When orthorhombic CdF$_{3}$K (Pnma) is calculated with r2SCAN (remark: without LO-TO splitting), the maximum zone-center phonon frequency (no LO-TO splitting) is 478 cm-1. When the Co-Pd-Pt compound Co$_{2}$PdPt (Cmmm) is calculated with r2SCAN with spin–orbit coupling, the total spin magnetisation (μ₀M_spin) is 1.07 T.